hybrid DFT (HSE06) predicts that Ga on Sn's site next to Zn on Sn's site in rutile SnO2 [P42/mnm] has a net spin moment at charge -2 of 1 μB and a net spin moment at charge -3 of 0 μB. hybrid DFT (HSE06) gives Oᵢ–Oᵢ in hafnium zirconate [Pc, No. 7] (modeled as an ordered alloy) (remark: the host may rearrange around O_i–O_i(+4); O_i–O_i(+4) may not be converged) a net spin moment at charge +4 of 0 μB. DFT (r2SCAN) gives Mg₄PtBi [C2/c, No. 15] an ε″ (interband, 0.5 eV) of 45, an ε″ (interband, 0.75 eV) of 37, an ε″ (interband, 1 eV) of 34, an ε″ (interband, 1.25 eV) of 34, an ε″ (interband, 1.5 eV) of 28 and an ε″ (interband, 2 eV) of 20. r2SCAN+rVV10 gives P42/mnm MnF2(110) on P42/mnm SnO2(110) an ideal work of separation (W_sep) of 2.06 J m⁻², a minimum distance across the interface d_min of 2.04 Å and a dipole-induced potential shift at the interface of -0.334 eV. r2SCAN+rVV10 with HSE06 band edges gives V(Rb) in Rb₂CuTaSe₄ [Fddd, No. 70] (remark: further charges may be stable) a (0/-) charge transition level above the VBM of 0.64 eV and a (0/-) charge transition level below the CBM of 2.27 eV. DFT (r2SCAN) predicts that the VRhZn(101) surface [P4/nmm, No. 129] (terminated by VZn over 2 Rh) has a work function of 4.10 eV. DFT (r2SCAN) gives MgZr3Pd4 [I4/mmm] a D(EF) of 0.76 per eV per atom. DFT (r2SCAN) predicts that thiospinel magnesium thiochromite has a minimum chromium–sulfur bond distance d_min of 2.42 Å and a minimum magnesium–sulfur bond distance d_min of 2.43 Å. DFT (r2SCAN) gives interstitial F in rock-salt InAs [Fm-3m] an effective volume of one added fluorine atom of 30.1 Å³ and a total magnetic moment of the cell with one extra F atom relative to the pristine cell of 0.00 μB. DFT (r2SCAN) predicts that a neutral W vacancy in WO3 [P-421m] (W-rich) has a change in net magnetic moment of 0.0 μB. r2SCAN+rVV10 gives C₁₁H₈AuCl₂N [Cc, No. 9] an electron effective mass along b of 1.9 m_0, an effective mass mn* for electrons 2° away from [101̄] of 6.8 m_0 and a me* at 25° from the ab-plane normal of 32 m_0. DFT (LDA) gives alpha-NbPd₃ an average energy of a set of vacancies of 1.88 eV. DFT (PBEsol) predicts that MoIrPt [I4mm, No. 107] has a wavenumber of the lowest-lying optical phonon at the Brillouin zone centre (negative if imaginary) of 103.5 1/cm, a basal-plane ρe-ph at room temperature of 9.359 μΩ·cm, a phonon-limited resistivity along the c axis at room temperature of 40.07 μΩ·cm, a λe-ph of 0.469 and an electronic mean free path at room temperature of 6.628 nm. DFT (r2SCAN) predicts that Mo₅Ge₃C [P6₃/mcm, No. 193] (remark: without LO-TO splitting) has a highest Γ-point phonon frequency of 679 1/cm. DFT (r2SCAN) gives PbCl2-type ytterbium(II) hydride a formation energy per atom of -0.71 eV/atom. In the lab, it shows a formation enthalpy of -182 kJ/mol. r2SCAN+rVV10 gives Rb₂Cd₃Cl₈ [C2/m, No. 12] an EFG Vzz (Rb) of -4.23 ×10²¹ V/m², an asymmetry parameter of the electric field gradient at Rb of 0.33, an abs(CQ) for Rb of 13.7 MHz and a position of the highest-frequency peak in the rubidium NQR spectrum of 6.95 MHz. DFT (r2SCAN) predicts that Hf₂Zn₃ [Cmcm, No. 63] has a hyperbolic spectral bandwidth Δ(ħω) of 0.00 eV and an average interband ε₂ between 800 and 2500 nm of 29. r2SCAN+U+rVV10 gives Ag₅CuBr₈ [I4̄, No. 82] a total magnetic moment per atom of 0.09 Bohr magnetons per atom. DFT (r2SCAN) predicts that Rh₃Zn₂Si [Cmmm, No. 65] (remark: metallic, and in good metals electrons carry most of the heat) has a Pugh ratio (K/G) of 2.29, a longitudinal sound velocity vL of 5.84 km s⁻¹, a shear-wave speed cs of 3.07 km s⁻¹, a Debye sound velocity vD of 3.43 km s⁻¹, a Debye temperature TD of 435 K and a minimum lattice contribution to the thermal conductivity of 1.2 W/(m·K). DFT (r2SCAN) gives Na₃WO₄F [Pnma, No. 62] a Na-projected mean phonon frequency of 194 1/cm, a W-projected mean phonon frequency of 191 1/cm, an O-projected mean phonon frequency of 438 1/cm and a F-projected mean phonon frequency of 253 1/cm. r2SCAN with spin–orbit coupling predicts that dipotassium zinc diphosphate [P4₂/mnm, No. 136] has a SOC-corrected r2SCAN band gap of 4.99 eV. HSE06 with spin–orbit coupling predicts that electrons in the conduction band of BiGaO₃ [R3c, No. 161] has a thermopower at room temperature for a doping level of 1e+18 cm⁻³ of -538 μV K⁻¹, a thermopower at room temperature for a doping level of 1e+19 cm⁻³ of -342 μV K⁻¹, a thermopower at room temperature for a doping level of 1e+20 cm⁻³ of -158 μV K⁻¹ and a thermopower at room temperature for a doping level of 1e+21 cm⁻³ of -43 μV K⁻¹. r2SCAN+rVV10 gives amorphous silicon aluminum phosphorus oxide (Al/(Si+Al+P) = 0.3, P/(Si+Al+P) = 0.14) (remark: a learned potential made the glass) an ion-clamped dielectric constant of 2.23 and a static relative permittivity of 4.41. DFT (r2SCAN) gives Ba₂CuIn₃ [Cm, No. 8] a ⟨V_Bader⟩(Ba) of 29.5 Å³, a ⟨V_Bader⟩(Cu) of 23.9 Å³ and a ⟨V_Bader⟩(In) of 32.7 Å³.